K2LiTaO4 (I-4) / r²SCAN / cohesive energy with spin-orbit coupling: 5.27 eV/atom
Ca3Hf3WN8 (R-3m) / r²SCAN / cohesive energy with spin-orbit coupling: 6.20 eV/atom
MgTa2O6 (Pmn21) / r²SCAN / cohesive energy with spin-orbit coupling: 6.81 eV/atom
PtLi₂Na₂O₄ (C2/m, No. 12) / r²SCAN / cohesive energy with spin-orbit coupling: 3.92 eV/atom
NiIr2F9 (P321) / r²SCAN / cohesive energy with spin-orbit coupling: 3.85 eV/atom
C₂₀H₁₆Cl₂N₄O₈Pt (P1̄, No. 2) / r2SCAN+rVV10 / cohesive energy with spin-orbit coupling: 4.79 eV/atom
WO₈P₂ (Pnma, No. 62) / r2SCAN+rVV10 / cohesive energy with spin-orbit coupling: 5.72 eV/atom
hafnium tetrafluoride (P2₁/c, No. 14) / r²SCAN / cohesive energy with spin-orbit coupling: 5.98 eV/atom [measured: HfF4 (C2/c): cohesive energy = 5.97 eV per atom (heats of formation)]